Calculated properties

DFT-r2SCAN run on trigonal NaPt2Se3 (sodium platinum selenide) (#164) finished: volume of the conventional unit cell = 275.6 Å³, number of formula units Z = 2, volume per atom = 22.97 Å³
DFT-PBE run on Li2WO4 (Fd-3m) finished: volume of the conventional unit cell = 625.5 Å³, number of formula units Z = 8
DFT-PBEsol run on cubic Nb15Fe16Sb16 (niobium iron antimonide) (#217) finished: volume of the conventional unit cell = 1630 Å³, number of atoms in the cell = 94
vdW-DF3-opt2 run on gamma-copper(I) iodide finished: volume of the conventional unit cell = 218.0 Å³, number of atoms in the cell = 8
DFT-r2SCAN run on orthorhombic K-In-Bi compound K3In3Bi2 (#63) finished: volume of the conventional unit cell (32 atoms) = 1232 Å³
DFT-PBEsol run on tetragonal Rh-Cu-Al compound RhCu2Al3 (#123) finished: volume of the conventional unit cell (6 atoms) = 78.04 Å³
r2SCAN+rVV10 run on orthorhombic BaSb2Te4 (#62) finished: volume of the conventional unit cell (Z = 4) = 991.8 Å³
HSEsol run on rhombohedral cesium germanium chloride finished: volume of the conventional unit cell (hexagonal axes) = 467.6 Å³, number of formula units Z = 3
DFT-PBEsol run on orthorhombic SrYLiSe3 (strontium yttrium lithium selenide) (#63) finished: volume of the conventional unit cell = 579.2 Å³, number of atoms in the cell = 24
DFT-r2SCAN run on monoclinic ordered NiSi0.25Ge0.75 (#6) finished: volume of the conventional unit cell (8 atoms) = 103.5 Å³
DFT-PBEsol run on rhombohedral SrCd3O4 (strontium cadmium oxide) (#166) finished: volume of the conventional unit cell (hexagonal axes) = 332.5 Å³, number of formula units Z = 3, volume per atom = 13.85 Å³
PET-OMat-S (machine-learned potential) run on orthorhombic Ni3PtTiSi3 (nickel platinum titanium silicide) (#35) finished: volume of the conventional unit cell (Z = 2) = 204.9 Å³, volume per atom = 12.80 Å³
DFT-r2SCAN run on monoclinic Ba2S2O8 (#6) finished: volume of the conventional unit cell (12 atoms) = 193.0 Å³
r2SCAN+rVV10 run on KNbS2 (P-6m2) finished: volume of the conventional unit cell (4 atoms) = 79.56 Å³
MACE-MPA-0 (machine-learned potential) run on hexagonal Cr-Al compound CrAl5 (#182) finished: volume of the conventional unit cell = 176.0 Å³, number of formula units Z = 2
PET-OMat-S (machine-learned potential) run on rhombohedral InAgSTe (#160) finished: volume of the conventional unit cell (hexagonal axes) = 365.3 Å³, number of atoms in the cell = 12